First-principles data

At the DFT (r2SCAN) level, LaFe2GeSi (space group I4mm) shows a field gradient Vzz (Ge) of 7.32 ×10²¹ V/m², a field gradient's asymmetry (Ge) of 0.00, a quadrupole coupling size (Ge) of 34.7 MHz, a highest NQR line (Ge) of 5.78 MHz, a field gradient Vzz (Si) of 3.67 ×10²¹ V/m² and a field gradient's asymmetry (Si) of 0.00. At the DFT (r2SCAN) level, Li3Ag3ZnF8 (space group R-3m, no. 166) shows a field gradient Vzz (Zn) of 1.22 ×10²¹ V/m², a field gradient's asymmetry (Zn) of 0.00, a quadrupole coupling size (Zn) of 3.59 MHz and a highest NQR line (Zn) of 1.08 MHz. According to DFT (r2SCAN), Ti3B2 (space group P4/mbm, no. 127) has a field gradient Vzz (B) of 0.38 ×10²¹ V/m², a field gradient's asymmetry (B) of 0.44, a quadrupole coupling size (B) of 0.373 MHz and a highest NQR line (B) of 0.193 MHz. At the DFT (r2SCAN) level, TbPd2Si (space group Pnma) shows a field gradient Vzz (Pd) of -6.63 ×10²¹ V/m², a field gradient's asymmetry (Pd) of 0.66, a quadrupole coupling size (Pd) of 106 MHz, a highest NQR line (Pd) of 29.6 MHz, a field gradient Vzz (Si) of 1.90 ×10²¹ V/m² and a field gradient's asymmetry (Si) of 0.80. At the r2SCAN+rVV10 level, La4GeAs2Se (space group P2/m) shows a field gradient Vzz (Ge) of 1.73 ×10²¹ V/m², a field gradient's asymmetry (Ge) of 0.87, a quadrupole coupling size (Ge) of 8.20 MHz, a highest NQR line (Ge) of 1.28 MHz, a field gradient Vzz (Se) of -2.09 ×10²¹ V/m² and a field gradient's asymmetry (Se) of 0.30. According to DFT (r2SCAN), NiSbAs (space group P2/m) has a field gradient Vzz (Sb) of 12.1 ×10²¹ V/m², a field gradient's asymmetry (Sb) of 0.83, a quadrupole coupling size (Sb) of 158 MHz, a highest NQR line (Sb) of 43.1 MHz, a field gradient Vzz (As) of 7.91 ×10²¹ V/m² and a field gradient's asymmetry (As) of 0.52. At the DFT (r2SCAN) level, CdSbO2Cl (space group P2_1/m, no. 11) shows a field gradient Vzz (Cl) of 5.91 ×10²¹ V/m², a field gradient's asymmetry (Cl) of 0.23, a quadrupole coupling size (Cl) of 11.7 MHz and a highest NQR line (Cl) of 5.90 MHz. According to DFT (r2SCAN), Ra4ScWReO12 (space group R3m, no. 160) has a field gradient Vzz (Sc) of 0.80 ×10²¹ V/m², a field gradient's asymmetry (Sc) of 0.00, a quadrupole coupling size (Sc) of 4.26 MHz, a highest NQR line (Sc) of 0.914 MHz, a field gradient Vzz (W) of 8.30 ×10²¹ V/m² and a field gradient's asymmetry (W) of 0.00. At the r2SCAN+rVV10 level, AgV4Te8 (space group F-43m, no. 216) shows a field gradient Vzz (Ag) of 0.00 ×10²¹ V/m², a field gradient Vzz (V) of 0.19 ×10²¹ V/m², a field gradient's asymmetry (V) of 0.00, a quadrupole coupling size (V) of 0.234 MHz and a highest NQR line (V) of 0.050 MHz. According to DFT (r2SCAN), Cu8Al2Ge (space group C2/m, no. 12) has a field gradient Vzz (Al) of -0.29 ×10²¹ V/m², a field gradient's asymmetry (Al) of 0.95, a quadrupole coupling size (Al) of 1.04 MHz, a highest NQR line (Al) of 0.279 MHz, a field gradient Vzz (Ge) of 1.55 ×10²¹ V/m² and a field gradient's asymmetry (Ge) of 0.50. At the DFT (r2SCAN) level, Hf2MoAl3 (space group R-3m, no. 166) shows a field gradient Vzz (Hf) of 13.6 ×10²¹ V/m², a field gradient's asymmetry (Hf) of 0.00, a quadrupole coupling size (Hf) of 1105 MHz, a highest NQR line (Hf) of 237 MHz, a field gradient Vzz (Mo) of 7.16 ×10²¹ V/m² and a field gradient's asymmetry (Mo) of 0.00. According to DFT (r2SCAN), Hf2TiPtN (space group P4/mmm) has a field gradient Vzz (Hf) of -25.6 ×10²¹ V/m², a field gradient's asymmetry (Hf) of 0.06, a quadrupole coupling size (Hf) of 2089 MHz, a highest NQR line (Hf) of 447 MHz, a field gradient Vzz (Ti) of -9.39 ×10²¹ V/m² and a field gradient's asymmetry (Ti) of 0.00. According to DFT (r2SCAN), LaNi3Zn9 (space group C2/m) has a field gradient Vzz (La) of 11.9 ×10²¹ V/m², a field gradient's asymmetry (La) of 0.35, a quadrupole coupling size (La) of 59.4 MHz and a highest NQR line (La) of 12.6 MHz. At the DFT (r2SCAN) level, ZrNiSi (space group Pnma, no. 62) shows a field gradient Vzz (Zr) of -4.39 ×10²¹ V/m², a field gradient's asymmetry (Zr) of 0.01, a quadrupole coupling size (Zr) of 18.7 MHz, a highest NQR line (Zr) of 5.60 MHz, a field gradient Vzz (Ni) of 2.04 ×10²¹ V/m² and a field gradient's asymmetry (Ni) of 0.95. At the DFT (r2SCAN) level, Sr2Zn3 (space group Cmce, no. 64) shows a field gradient Vzz (Sr) of -3.13 ×10²¹ V/m², a field gradient's asymmetry (Sr) of 0.86, a quadrupole coupling size (Sr) of 23.1 MHz and a highest NQR line (Sr) of 3.61 MHz. According to r2SCAN+rVV10, MgGaAlTe3Se (space group P1, no. 1) has a field gradient Vzz (Se) of -17.7 ×10²¹ V/m² and a field gradient's asymmetry (Se) of 0.90. According to r2SCAN+rVV10, C12H22N4O2 (space group Fdd2, no. 43) has a field gradient Vzz (O) of -12.7 ×10²¹ V/m², a field gradient's asymmetry (O) of 0.46, a quadrupole coupling size (O) of 7.86 MHz and a highest NQR line (O) of 2.27 MHz. At the DFT (r2SCAN) level, YO (space group Fddd) shows a field gradient Vzz (Y) of 15.7 ×10²¹ V/m², a field gradient's asymmetry (Y) of 0.97, a field gradient Vzz (O) of -1.36 ×10²¹ V/m², a field gradient's asymmetry (O) of 0.56, a quadrupole coupling size (O) of 0.845 MHz and a highest NQR line (O) of 0.240 MHz. According to DFT (r2SCAN), Au4In (space group C2/m, no. 12) has a field gradient Vzz (In) of 1.20 ×10²¹ V/m², a field gradient's asymmetry (In) of 0.42, a quadrupole coupling size (In) of 22.3 MHz and a highest NQR line (In) of 3.67 MHz. According to DFT (r2SCAN), Mg5TaPt6 (space group Cmmm) has a field gradient Vzz (Ta) of -4.25 ×10²¹ V/m², a field gradient's asymmetry (Ta) of 0.53, a quadrupole coupling size (Ta) of 326 MHz and a highest NQR line (Ta) of 67.8 MHz. At the DFT (r2SCAN) level, Na2AgPbF8 (space group Cmmm, no. 65) shows a field gradient Vzz (Na) of -0.47 ×10²¹ V/m², a field gradient's asymmetry (Na) of 0.08, a quadrupole coupling size (Na) of 1.19 MHz, a highest NQR line (Na) of 0.593 MHz, a field gradient Vzz (Ag) of 10.6 ×10²¹ V/m² and a field gradient's asymmetry (Ag) of 0.38. According to r2SCAN+rVV10, Ca4SbTe2I (space group I4/mmm, no. 139) has a field gradient Vzz (Sb) of -7.49 ×10²¹ V/m², a field gradient's asymmetry (Sb) of 0.00, a quadrupole coupling size (Sb) of 98.4 MHz, a highest NQR line (Sb) of 29.5 MHz, a field gradient Vzz (Te) of 1.94 ×10²¹ V/m² and a field gradient's asymmetry (Te) of 0.00. According to r2SCAN+rVV10, NaPbZnCl5 (space group C2/c) has a field gradient Vzz (Na) of -1.36 ×10²¹ V/m², a field gradient's asymmetry (Na) of 0.19, a quadrupole coupling size (Na) of 3.43 MHz, a highest NQR line (Na) of 1.72 MHz, a field gradient Vzz (Pb) of -38.1 ×10²¹ V/m² and a field gradient's asymmetry (Pb) of 0.92. According to DFT (r2SCAN), Ba6Ca3Mg (space group P2_1/m, no. 11) has a field gradient Vzz (Mg) of -0.33 ×10²¹ V/m², a field gradient's asymmetry (Mg) of 0.07, a quadrupole coupling size (Mg) of 1.60 MHz and a highest NQR line (Mg) of 0.479 MHz.